DFT results

r2SCAN+U predicts that CaBiNiO₅ (space group P2₁/c) has a convex hull distance ΔE_hull of 156 meV atom⁻¹, a crystallographic density D_x of 5.34 g/cm3 and a formation enthalpy with spin-orbit coupling of -1.443 eV atom⁻¹.

r2SCAN+U predicts that UO(AsO₄) (space group C2/c) has a convex hull distance ΔE_hull of 0.0 meV atom⁻¹ and a crystallographic density D_x of 5.74 g/cm3.

r2SCAN+rVV10 predicts that C₁₀H₁₅ClN₄O₂S (space group P-1) has a convex hull distance ΔE_hull of 216 meV atom⁻¹, a cohesive energy E_c of 4.52 eV atom⁻¹ and a crystallographic density D_x of 1.53 g/cm3.

r2SCAN+U gives CoCm₂(SO₄)₂(TeO₃)₂ (space group P-1) a convex hull distance ΔE_hull of 0.0 meV atom⁻¹, a crystallographic density D_x of 6.05 g/cm3, a total magnetic moment of 3 μB per formula unit and a formation enthalpy with spin-orbit coupling of -2.055 eV atom⁻¹.

r2SCAN gives K₃PtH₅ (space group P4/mbm) a convex hull distance ΔE_hull of 4 meV atom⁻¹, a cohesive energy E_c of 2.65 eV atom⁻¹, a crystallographic density D_x of 3.41 g/cm3 and a formation enthalpy with spin-orbit coupling of -0.436 eV atom⁻¹.

r2SCAN+rVV10 predicts that Na₂HoTmSe₄ (space group P2/m) (remark: 4f levels left out) has a convex hull distance ΔE_hull of 0.0 meV atom⁻¹ and a crystallographic density D_x of 5.88 g/cm3.

r2SCAN+U gives MnSeO₄ (space group Pnma) a convex hull distance ΔE_hull of 61 meV atom⁻¹ and a crystallographic density D_x of 4.04 g/cm3. When MnSeO4 (Pnma) is measured, the density is 4.157 g/cm³ (β, ZnSO4 type, X-ray density).

r2SCAN predicts that Na2HfSe3 (space group C2/m) has a convex hull distance ΔE_hull of 0.0 meV atom⁻¹, a cohesive energy E_c of 4.22 eV atom⁻¹, a crystallographic density D_x of 5.39 g/cm3 and a formation enthalpy with spin-orbit coupling of -1.534 eV atom⁻¹.

r2SCAN+rVV10 gives Ba2AgAs (space group R-3m) a convex hull distance ΔE_hull of 148 meV atom⁻¹, a cohesive energy E_c of 3.47 eV atom⁻¹ and a crystallographic density D_x of 4.87 g/cm3.

r2SCAN+rVV10 gives CsTlAg2Cl4 (space group I222) a convex hull distance ΔE_hull of 56 meV atom⁻¹, a cohesive energy E_c of 3.02 eV atom⁻¹, a crystallographic density D_x of 4.88 g/cm3 and a formation enthalpy with spin-orbit coupling of -1.154 eV atom⁻¹.

r2SCAN+rVV10 predicts that Tl₂CdPuSe₄ (space group P2/m) has a convex hull distance ΔE_hull of 31 meV atom⁻¹, a cohesive energy E_c of 3.52 eV atom⁻¹ and a crystallographic density D_x of 8.09 g/cm3.

r2SCAN+rVV10 predicts that KNaOsCl6 (space group P312) has a convex hull distance ΔE_hull of 59 meV atom⁻¹, a cohesive energy E_c of 3.41 eV atom⁻¹, a crystallographic density D_x of 3.09 g/cm3 and a formation enthalpy with spin-orbit coupling of -1.364 eV atom⁻¹.

r2SCAN+rVV10 gives C₁₅H₁₀ClFO₂S (space group P-1) a convex hull distance ΔE_hull of 272 meV atom⁻¹, a cohesive energy E_c of 5.16 eV atom⁻¹ and a crystallographic density D_x of 1.64 g/cm3.

r2SCAN+rVV10 predicts that Sr₄RhCuZn₂ (space group P-6m2) has a convex hull distance ΔE_hull of 0.0 meV atom⁻¹, a cohesive energy E_c of 2.87 eV atom⁻¹ and a crystallographic density D_x of 4.19 g/cm3.

r2SCAN+rVV10 predicts that IrSF (space group R3m) has a convex hull distance ΔE_hull of 31 meV atom⁻¹, a cohesive energy E_c of 4.82 eV atom⁻¹, a crystallographic density D_x of 8.55 g/cm3 and a formation enthalpy with spin-orbit coupling of -0.956 eV atom⁻¹.

r2SCAN predicts that Fr₂PuF₆ (space group P-3m1) has a convex hull distance ΔE_hull of 0.0 meV atom⁻¹, a crystallographic density D_x of 6.80 g/cm3 and a formation enthalpy with spin-orbit coupling of -3.523 eV atom⁻¹.

r2SCAN+rVV10 gives C₇H₁₄O₆P₂ (space group C2/c) a convex hull distance ΔE_hull of 144 meV atom⁻¹, a cohesive energy E_c of 4.48 eV atom⁻¹ and a crystallographic density D_x of 1.62 g/cm3.

r2SCAN predicts that Ba₈Al₁₀O₅(BO₃)₁₂ (space group P-1) has a convex hull distance ΔE_hull of 0.0 meV atom⁻¹, a cohesive energy E_c of 6.50 eV atom⁻¹ and a crystallographic density D_x of 3.85 g/cm3.

r2SCAN+rVV10 gives Rb₃AuBi₂ (space group C2/c) a convex hull distance ΔE_hull of 38 meV atom⁻¹, a cohesive energy E_c of 2.35 eV atom⁻¹, a crystallographic density D_x of 6.16 g/cm3 and a formation enthalpy with spin-orbit coupling of -0.432 eV atom⁻¹.

r2SCAN+rVV10 predicts that C₉H₁₁FN₆O₂ (space group P-1) has a convex hull distance ΔE_hull of 151 meV atom⁻¹, a cohesive energy E_c of 4.85 eV atom⁻¹ and a crystallographic density D_x of 1.61 g/cm3.

r2SCAN+rVV10 gives TcO₂F₃ (space group P-1) a convex hull distance ΔE_hull of 12 meV atom⁻¹, a cohesive energy E_c of 4.42 eV atom⁻¹ and a crystallographic density D_x of 3.72 g/cm3.

r2SCAN+rVV10 gives PuHCl₃ (space group P-1) a convex hull distance ΔE_hull of 56 meV atom⁻¹, a cohesive energy E_c of 3.95 eV atom⁻¹, a crystallographic density D_x of 5.03 g/cm3 and a formation enthalpy with spin-orbit coupling of -1.933 eV atom⁻¹.

r2SCAN+U predicts that xieite (FeCr₂O₄) has a convex hull distance ΔE_hull of 117 meV atom⁻¹ and a crystallographic density D_x of 5.54 g/cm3. Experiment gives FeCr2O4 (chromite, spinel, Fd-3m) a density of 5.09 g/cm³ (X-ray density).

r2SCAN predicts that Ba₅Sr₃Ni₂ (space group Ibam) has a convex hull distance ΔE_hull of 73 meV atom⁻¹, a cohesive energy E_c of 2.44 eV atom⁻¹ and a crystallographic density D_x of 3.58 g/cm3.

r2SCAN+rVV10 gives SrPdCl₆ (space group R-3m) a convex hull distance ΔE_hull of 64 meV atom⁻¹, a cohesive energy E_c of 3.21 eV atom⁻¹ and a crystallographic density D_x of 3.42 g/cm3.

r2SCAN+rVV10 gives C4H7N3O (space group P21/c) a convex hull distance ΔE_hull of 232 meV atom⁻¹, a cohesive energy E_c of 4.47 eV atom⁻¹ and a crystallographic density D_x of 1.49 g/cm3.

r2SCAN+rVV10 gives Rb₂SiOS₂ (space group C2/m) a convex hull distance ΔE_hull of 50 meV atom⁻¹, a cohesive energy E_c of 4.34 eV atom⁻¹ and a crystallographic density D_x of 2.92 g/cm3.

r2SCAN+rVV10 predicts that C₁₉H₁₆N₄O (space group Cc) has a convex hull distance ΔE_hull of 196 meV atom⁻¹, a cohesive energy E_c of 5.19 eV atom⁻¹ and a crystallographic density D_x of 1.35 g/cm3.

r2SCAN predicts that HfRhBi (space group F-43m) has a convex hull distance ΔE_hull of 0.0 meV atom⁻¹, a cohesive energy E_c of 5.43 eV atom⁻¹, a crystallographic density D_x of 12.55 g/cm3 and a formation enthalpy with spin-orbit coupling of -0.689 eV atom⁻¹.

r2SCAN predicts that Pb₂TmSbO₆ (space group R-3) (remark: 4f levels left out) has a convex hull distance ΔE_hull of 24 meV atom⁻¹, a crystallographic density D_x of 9.45 g/cm3 and a formation enthalpy with spin-orbit coupling of -2.040 eV atom⁻¹.

r2SCAN+rVV10 gives GdPuBr6 (space group C2) a convex hull distance ΔE_hull of 40 meV atom⁻¹, a cohesive energy E_c of 4.10 eV atom⁻¹, a crystallographic density D_x of 5.09 g/cm3 and a formation enthalpy with spin-orbit coupling of -1.972 eV atom⁻¹.

r2SCAN+rVV10 gives C₈H₂₀Cl₂N₂O₃Pt (space group P-1) a convex hull distance ΔE_hull of 170 meV atom⁻¹, a cohesive energy E_c of 4.14 eV atom⁻¹, a crystallographic density D_x of 2.37 g/cm3 and a formation enthalpy with spin-orbit coupling of -0.387 eV atom⁻¹.